[r²SCAN+D4] P4O7Se (P-1), (001) surface: E_surf = 0.1 J/m^2
[the learned potential PET-OMATPES, at its own relaxed structure and not DFT's] gadolinium zinc oxide GdZn3O4 (P21/m, No. 11): MLIP-relaxed volume = 13.12 Å³ per atom, MLFF-predicted E_form after MLFF relaxation = -2.106 eV per atom, formation energy with respect to competing phases, with relaxations and energies from the same ML interatomic potential = 77 meV per atom